1. SrIrCu2 in R-3m: r2SCAN plasma frequency 4.00 eV, rms Fermi velocity 4.85 ×10⁵ m/s, resistivity times mean free path 16.0 ×10⁻¹⁶ Ω m², lowest plasma frequency 2.66 eV, highest plasma frequency 4.52 eV, resistivity times mean free path along best axis 12.1 ×10⁻¹⁶ Ω m²
2. MgAgAu4Al2 in R-3m: r2SCAN plasma frequency 8.06 eV, rms Fermi velocity 13.0 ×10⁵ m/s, resistivity times mean free path 10.1 ×10⁻¹⁶ Ω m², lowest plasma frequency 7.82 eV, highest plasma frequency 8.17 eV, resistivity times mean free path along best axis 9.79 ×10⁻¹⁶ Ω m²
3. TaW in C2/m: r2SCAN plasma frequency 6.84 eV, rms Fermi velocity 6.90 ×10⁵ m/s, resistivity times mean free path 7.78 ×10⁻¹⁶ Ω m², lowest plasma frequency 6.12 eV, highest plasma frequency 7.35 eV, resistivity times mean free path along best axis 6.59 ×10⁻¹⁶ Ω m²
4. Ba6InAl in I4/mmm: r2SCAN plasma frequency 1.52 eV, rms Fermi velocity 2.67 ×10⁵ m/s, resistivity times mean free path 66.0 ×10⁻¹⁶ Ω m², lowest plasma frequency 0.74 eV, highest plasma frequency 1.79 eV, resistivity times mean free path along best axis 50.3 ×10⁻¹⁶ Ω m²
5. Ca2Cu3AgP4 in P-4m2: r2SCAN plasma frequency 4.19 eV, rms Fermi velocity 5.68 ×10⁵ m/s, resistivity times mean free path 18.0 ×10⁻¹⁶ Ω m², lowest plasma frequency 2.22 eV, highest plasma frequency 4.89 eV, resistivity times mean free path along best axis 13.5 ×10⁻¹⁶ Ω m²
6. Tl2PaSn2S6 in C2/m: r2SCAN+rVV10 plasma frequency 1.79 eV, rms Fermi velocity 2.69 ×10⁵ m/s, resistivity times mean free path 43.9 ×10⁻¹⁶ Ω m², lowest plasma frequency 0.77 eV, highest plasma frequency 2.36 eV, resistivity times mean free path along best axis 26.7 ×10⁻¹⁶ Ω m²
7. Ca4Pt in I41/amd: r2SCAN plasma frequency 2.72 eV, rms Fermi velocity 4.15 ×10⁵ m/s, resistivity times mean free path 29.1 ×10⁻¹⁶ Ω m², lowest plasma frequency 2.70 eV, highest plasma frequency 2.76 eV, resistivity times mean free path along best axis 27.7 ×10⁻¹⁶ Ω m²
8. Sr8MgAu2 in C2/m: r2SCAN plasma frequency 2.07 eV, rms Fermi velocity 2.83 ×10⁵ m/s, resistivity times mean free path 36.0 ×10⁻¹⁶ Ω m², lowest plasma frequency 1.79 eV, highest plasma frequency 2.26 eV, resistivity times mean free path along best axis 31.1 ×10⁻¹⁶ Ω m²
9. Ba2RhPtN in P4/mmm: r2SCAN+rVV10 plasma frequency 0.48 eV, rms Fermi velocity 3.01 ×10⁵ m/s, resistivity times mean free path 790 ×10⁻¹⁶ Ω m², lowest plasma frequency 0.28 eV, highest plasma frequency 0.72 eV, resistivity times mean free path along best axis 332 ×10⁻¹⁶ Ω m²
10. La4MgFe in Immm: r2SCAN plasma frequency 2.04 eV, rms Fermi velocity 2.22 ×10⁵ m/s, resistivity times mean free path 28.6 ×10⁻¹⁶ Ω m², lowest plasma frequency 1.75 eV, highest plasma frequency 2.24 eV, resistivity times mean free path along best axis 24.9 ×10⁻¹⁶ Ω m²
11. LaNi4Ge2 in I4/mcm: r2SCAN plasma frequency 3.34 eV, rms Fermi velocity 3.44 ×10⁵ m/s, resistivity times mean free path 15.9 ×10⁻¹⁶ Ω m², lowest plasma frequency 2.98 eV, highest plasma frequency 3.96 eV, resistivity times mean free path along best axis 11.7 ×10⁻¹⁶ Ω m²
12. CoAu3Al6 in P3m1: r2SCAN plasma frequency 4.68 eV, rms Fermi velocity 8.79 ×10⁵ m/s, resistivity times mean free path 20.2 ×10⁻¹⁶ Ω m², lowest plasma frequency 2.79 eV, highest plasma frequency 5.38 eV, resistivity times mean free path along best axis 15.3 ×10⁻¹⁶ Ω m²
13. Y4Pt3Si in Pmm2: r2SCAN plasma frequency 3.45 eV, rms Fermi velocity 4.05 ×10⁵ m/s, resistivity times mean free path 19.0 ×10⁻¹⁶ Ω m², lowest plasma frequency 1.86 eV, highest plasma frequency 4.09 eV, resistivity times mean free path along best axis 14.0 ×10⁻¹⁶ Ω m²
14. Ag4Zn in Immm: r2SCAN plasma frequency 8.56 eV, rms Fermi velocity 13.6 ×10⁵ m/s, resistivity times mean free path 9.43 ×10⁻¹⁶ Ω m², lowest plasma frequency 8.43 eV, highest plasma frequency 8.81 eV, resistivity times mean free path along best axis 8.99 ×10⁻¹⁶ Ω m²
15. NiRh2InC in P4/mmm: r2SCAN plasma frequency 3.39 eV, rms Fermi velocity 2.99 ×10⁵ m/s, resistivity times mean free path 14.2 ×10⁻¹⁶ Ω m², lowest plasma frequency 3.25 eV, highest plasma frequency 3.64 eV, resistivity times mean free path along best axis 12.9 ×10⁻¹⁶ Ω m²
16. Hf2Pt9Ag in P4/mmm: r2SCAN plasma frequency 4.30 eV, rms Fermi velocity 4.05 ×10⁵ m/s, resistivity times mean free path 11.9 ×10⁻¹⁶ Ω m², lowest plasma frequency 3.64 eV, highest plasma frequency 4.60 eV, resistivity times mean free path along best axis 10.6 ×10⁻¹⁶ Ω m²
17. Pt6Cu2B in Fm-3m: r2SCAN plasma frequency 4.62 eV, rms Fermi velocity 3.75 ×10⁵ m/s, resistivity times mean free path 9.43 ×10⁻¹⁶ Ω m²
18. CoTi5N6 in C2/m: r2SCAN plasma frequency 2.29 eV, rms Fermi velocity 2.33 ×10⁵ m/s, resistivity times mean free path 23.8 ×10⁻¹⁶ Ω m², lowest plasma frequency 1.26 eV, highest plasma frequency 3.07 eV, resistivity times mean free path along best axis 14.4 ×10⁻¹⁶ Ω m²
19. TiIr3Al2 in P4/mmm: r2SCAN plasma frequency 5.39 eV, rms Fermi velocity 7.26 ×10⁵ m/s, resistivity times mean free path 13.7 ×10⁻¹⁶ Ω m², lowest plasma frequency 5.19 eV, highest plasma frequency 5.78 eV, resistivity times mean free path along best axis 12.2 ×10⁻¹⁶ Ω m²
20. NbZn7 in Fm-3m: r2SCAN plasma frequency 5.14 eV, rms Fermi velocity 7.60 ×10⁵ m/s, resistivity times mean free path 17.4 ×10⁻¹⁶ Ω m²
21. ZrPd6Sb in P4/mmm: r2SCAN plasma frequency 3.36 eV, rms Fermi velocity 3.72 ×10⁵ m/s, resistivity times mean free path 17.9 ×10⁻¹⁶ Ω m², lowest plasma frequency 2.86 eV, highest plasma frequency 3.59 eV, resistivity times mean free path along best axis 16.1 ×10⁻¹⁶ Ω m²
22. Ba3Ag9In2 in Immm: r2SCAN plasma frequency 3.40 eV, rms Fermi velocity 4.88 ×10⁵ m/s, resistivity times mean free path 22.7 ×10⁻¹⁶ Ω m², lowest plasma frequency 3.20 eV, highest plasma frequency 3.66 eV, resistivity times mean free path along best axis 20.7 ×10⁻¹⁶ Ω m²
23. Sc2MnCo5B2 in P4/mbm: r2SCAN plasma frequency 2.62 eV, rms Fermi velocity 3.11 ×10⁵ m/s, resistivity times mean free path 24.9 ×10⁻¹⁶ Ω m², lowest plasma frequency 1.54 eV, highest plasma frequency 3.98 eV, resistivity times mean free path along best axis 11.6 ×10⁻¹⁶ Ω m²
24. Nb2MnSi2 in C2/m: r2SCAN plasma frequency 1.99 eV, rms Fermi velocity 2.58 ×10⁵ m/s, resistivity times mean free path 34.4 ×10⁻¹⁶ Ω m², lowest plasma frequency 1.87 eV, highest plasma frequency 2.18 eV, resistivity times mean free path along best axis 29.7 ×10⁻¹⁶ Ω m²
25. Gd3RhAu2In3 in P-62m: r2SCAN plasma frequency 2.46 eV, rms Fermi velocity 3.03 ×10⁵ m/s, resistivity times mean free path 27.5 ×10⁻¹⁶ Ω m², lowest plasma frequency 2.15 eV, highest plasma frequency 2.97 eV, resistivity times mean free path along best axis 18.1 ×10⁻¹⁶ Ω m²
26. AuGe2 in Pnnm: r2SCAN plasma frequency 5.59 eV, rms Fermi velocity 9.73 ×10⁵ m/s, resistivity times mean free path 15.9 ×10⁻¹⁶ Ω m², lowest plasma frequency 3.69 eV, highest plasma frequency 6.68 eV, resistivity times mean free path along best axis 10.9 ×10⁻¹⁶ Ω m²
27. Pt3Ga5Ge in C2/c: r2SCAN plasma frequency 6.20 eV, rms Fermi velocity 8.07 ×10⁵ m/s, resistivity times mean free path 11.1 ×10⁻¹⁶ Ω m², lowest plasma frequency 5.96 eV, highest plasma frequency 6.41 eV, resistivity times mean free path along best axis 10.2 ×10⁻¹⁶ Ω m²
28. IrPt3Si4 in Pm: r2SCAN plasma frequency 3.91 eV, rms Fermi velocity 6.30 ×10⁵ m/s, resistivity times mean free path 21.9 ×10⁻¹⁶ Ω m², lowest plasma frequency 3.20 eV, highest plasma frequency 4.70 eV, resistivity times mean free path along best axis 16.6 ×10⁻¹⁶ Ω m²
29. Cu3Si (tricopper silicide) in Pm-3m: r2SCAN plasma frequency 8.33 eV, rms Fermi velocity 10.7 ×10⁵ m/s, resistivity times mean free path 7.77 ×10⁻¹⁶ Ω m²
30. YAl2Si2 in P-3m1: r2SCAN plasma frequency 4.78 eV, rms Fermi velocity 7.66 ×10⁵ m/s, resistivity times mean free path 17.6 ×10⁻¹⁶ Ω m², lowest plasma frequency 1.68 eV, highest plasma frequency 5.73 eV, resistivity times mean free path along best axis 12.4 ×10⁻¹⁶ Ω m²
31. Hf6Zn5Ga in Immm: r2SCAN plasma frequency 3.19 eV, rms Fermi velocity 4.03 ×10⁵ m/s, resistivity times mean free path 20.9 ×10⁻¹⁶ Ω m², lowest plasma frequency 3.08 eV, highest plasma frequency 3.36 eV, resistivity times mean free path along best axis 19.0 ×10⁻¹⁶ Ω m²
32. MgMnB4 in Cmmm: r2SCAN plasma frequency 0.54 eV, rms Fermi velocity 1.25 ×10⁵ m/s, resistivity times mean free path 238 ×10⁻¹⁶ Ω m², lowest plasma frequency 0.46 eV, highest plasma frequency 0.58 eV, resistivity times mean free path along best axis 191 ×10⁻¹⁶ Ω m²